First-principles data

Calculations on Ca3IrCu (Pmmn, No. 59) with r2SCAN yield an electric field gradient (EFG) V_zz at copper nuclei of 3.67 ×10²¹ V/m², a Cu-site field-gradient asymmetry parameter of 0.63, a magnitude of the Cu quadrupole coupling constant of 19.5 MHz and a frequency of the uppermost Cu NQR line of 10.4 MHz.
Calculations on Y3TeSe2 (P-3m1, No. 164) with r²SCAN+rVV10 yield an unscreened Drude plasma frequency ħω_p of 4.53 eV, a lowest principal unscreened plasma frequency of 4.33 eV, a lowest bulk plasmon energy of 2.58 eV, an extent of the optically clear region above the plasmon energy of 0.00 eV, a −ε_1/ε_2 at 633 nm of 1.4 and a solar absorptance α_s (opaque) of 36 %.
Calculations on Cr2O3 (R-3c) with TASK (remark: not the ground state) yield a magnetic moment per atom of 1.20 μ_B/atom.
Calculations on KCrF3 (potassium chromium trifluoride) (Pnma, No. 62) with r2SCAN yield a signed distance to the hull of all other phases (positive above) of 67 meV atom⁻¹.
Calculations on C9H6N6 (P-1) with r²SCAN+rVV10 yield an electron density-of-states effective mass of 6.8 mₑ, a 300 K effective density of conduction-band states N_C of 4.4e+20 per cm³, an E_CB2 − E_CB1 of 0.12 eV, an effective mass of a hole (m*_h) of 1.9 mₑ, a density of states effective mass of holes of 2.1 mₑ and a N_v at room temperature of 7.6e+19 per cm³.
Calculations on Sr2AgZn4Sn3 (P-4m2) with r2SCAN yield an unscreened Drude plasma frequency ħω_p of 4.29 eV, a lowest principal unscreened plasma frequency of 2.87 eV, a lowest bulk plasmon energy of 11.81 eV, a solar absorptance α_s (opaque) of 45 %, a daylight transmission at 10 nm thickness of 19 % and a hyperbolic bandwidth of 0.00 eV.
With r²SCAN+rVV10, we obtain for PbPdBr6 (C2/c, No. 15) an electron density-of-states effective mass of 2.4 mₑ, a 300 K effective density of conduction-band states N_C of 9.2e+19 per cm³, an E_CB2 − E_CB1 of 0.00 eV, an effective mass of a hole (m*_h) of 3.3 mₑ, a density of states effective mass of holes of 5.2 mₑ and a N_v at room temperature of 3e+20 per cm³.
Calculations on YZnAl (Ima2) with r2SCAN yield an electric field gradient (EFG) V_zz at yttrium nuclei of -3.89 ×10²¹ V/m², an Y-site field-gradient asymmetry parameter of 0.47, an electric field gradient (EFG) V_zz at zinc nuclei of 4.34 ×10²¹ V/m², a Zn-site field-gradient asymmetry parameter of 0.40, a magnitude of the Zn quadrupole coupling constant of 12.8 MHz and a frequency of the uppermost Zn NQR line of 3.73 MHz.
With r²SCAN+rVV10, we obtain for Cs2TmNpSe4 (P2/m, No. 10) (remark: 4f levels left out) a convex hull distance ΔE_hull of 9 meV atom⁻¹, a ρ of 6.32 g/cm^3 and a total moment (4f moments not included) of 4 μB per formula unit.
Calculations on SrMg2Zn2Ga2 (R-3m) with r2SCAN yield an absorption cross section per particle volume (C_abs/V) for a small sphere immersed in water, 400 to 700 nm of 11 μm²/μm³ and an absorption cross section per particle volume (C_abs/V) for a small sphere immersed in water, 700 to 1350 nm of 4.4 μm²/μm³.
With LDA, we obtain for LuScSe2 (P4/mmm) an average DOS within approximately ±0.2 eV of the Fermi level of 0.512 states/eV per atom and an avg. Fermi velocity v_F of 7.203 10⁵ m/s.
Calculations on Ni2Mn3W(PO4)6 (P1, No. 1) with r²SCAN+U yield a convex hull distance ΔE_hull of 73 meV atom⁻¹ and a ρ of 3.91 g/cm^3.
Calculations on Mg2GaO2(BO3) (Pbam, No. 55) (300 K) with r2SCAN yield an upper cut-off frequency enclosing 50% of the integrated spectral thermal conductivity κ(ω) of 107 cm-1 and an upper cut-off frequency enclosing 90% of the integrated spectral thermal conductivity κ(ω) of 275 cm-1.
Calculations on SrPaMo2O8 (I-4, No. 82) with r²SCAN+U yield an abs(m_spin) on Pa (SOC) of 0.17 μB and a total spin magnetization with SOC of 2.98 μB per formula unit.
With r2SCAN, we obtain for ZrTaC2 (P4/mmm) (remark: metallic, and in good metals electrons carry most of the heat) a Pugh's ratio B/G of 1.36, a compressional wave velocity of 7.40 km/s, a transverse sound velocity of 4.51 km/s, a Debye velocity of 4.98 km/s, a T_D of 649 K and a κ_L,min of 1.7 W/(m K).
With r2SCAN, we obtain for Sr2Pd6SnP (R-3m, No. 166) an interband part of Im ε(ω) at a photon energy of 3 eV of 8.6 and an interband part of Im ε(ω) at a photon energy of 5 eV of 3.9.
Calculations on Pd4CuSb (Cmmm) with r2SCAN yield an interband part of Im ε(ω) at a photon energy of 0.5 eV of 59, an interband part of Im ε(ω) at a photon energy of 0.75 eV of 30, an interband part of Im ε(ω) at a photon energy of 1 eV of 21, an interband part of Im ε(ω) at a photon energy of 1.25 eV of 20, an interband part of Im ε(ω) at a photon energy of 1.5 eV of 18 and an interband part of Im ε(ω) at a photon energy of 2 eV of 14.
Calculations on Y2MnSnO6 (R3, No. 146) with r²SCAN+U and HSE06 yield a largest squared electromechanical coupling factor for thickness-shear vibration of 3.1 %, a maximum e_31,f of a clamped film of 0.36 C/m2 and a largest energy harvesting figure of merit e_31,f²/ε of 1.0 GPa.
Calculations on Ti4IrZn3 (P4/mmm, No. 123) with HSE06 yield a lowest optical-branch frequency at the BZ center (negative for an imaginary mode) of 52.12 cm-1.
Calculations on Na migration by the interstitial mechanism in GaN (wurtzite, charge +1) with RPA+ on HSE06's orbitals (remark: this method missed its lab check) yield a migration barrier along [0 0 1] of 2.54 eV.
With an optimally tuned hybrid with spin-orbit coupling, we obtain for Zn4Te3Se (P-43m, No. 215) a computed bandgap of 2.22 eV.
Calculations on LaPaN2Te (I4mm) with r2SCAN yield a one-dimensional rms displacement of La atoms at 0 K of 0.032 angstrom, a one-dimensional rms displacement of Pa atoms at 0 K of 0.027 angstrom, a one-dimensional rms displacement of N atoms at 0 K of 0.055 angstrom and a one-dimensional rms displacement of Te atoms at 0 K of 0.041 angstrom.
With r²SCAN+rVV10 with HSE06 band edges, we obtain for a native Te interstitial (Te_i) in Cd3TeS2 (Fdd2, No. 43) a charge-state transition level (+2/+1) referenced to the VBM of 0.26 eV and a charge-state transition level (+2/+1) under the CBM of 1.42 eV.
Calculations on Cs2Hf(O2)F4 (C2) with r²SCAN+rVV10 yield an E_form of -3.04 eV atom⁻¹.
Calculations on RbAgPuCl6 (P-31c, No. 163) with r²SCAN+rVV10 yield a N_v at room temperature of 6.6e+20 per cm³, an energy offset ΔE to the next same-spin valence band of 0.00 eV and an energy offset to the valence-band maximum of the other spin channel of 0.11 eV.
With r²SCAN+rVV10, we obtain for Ag5Sn2Te7 (C2, No. 5) a barycentre of the filled part of the Te 5s band referenced to the Fermi energy of -11.24 eV, a Te 5p PDOS per atom integrated over occupied states of 4.5 and a barycentre of the filled part of the Te 5p band referenced to the Fermi energy of -2.60 eV.
With r²SCAN+rVV10 shifted to the HSE06 gap, we obtain for Hg2PaBr4 (C2/m) an index of refraction at 44° to the a-axis for a wavelength of 589 nm of 2.24, a refractive index n_b at 589 nm of 2.36 and a n at 589 nm along the indicatrix axis 35° from the crystallographic c axis of 2.44.
Calculations on MgVN2 (P63/mmc) with PBEsol+DMFT yield a largest lasting magnetic moment of any d shell in the paramagnetic regime of 0.440 μB, a largest unscreened (instantaneous) d-shell local moment of 1.682 μB and a quasiparticle mass renormalization of 1.611.
With r2SCAN, we obtain for B2NP (P3m1, No. 156) ((10-10) biaxial strain, ε = +1%) a strain energy of 3.033 meV atom⁻¹ and a mean biaxial stress (tension positive) of 5.743 GPa.
With r²SCAN+rVV10, we obtain for Ba3B2S6 (C2/c) (at 600 K) a size of cubic forces relative to harmonic forces in per cent for classical thermal motion of 25, a four-phonon scattering as a percentage of all scattering of heat-carrying phonons of 13 and a percentage of κ_lat carried by phonon coherences of 21.
Calculations on GdDyH2I4 (P-6m2, No. 187) with r²SCAN+rVV10 yield a mean atomic volume of 26.7 Å³ per atom.
With r2SCAN, we obtain for Fe2NiPt (P4/mmm, No. 123) a compression modulus of 201 GPa.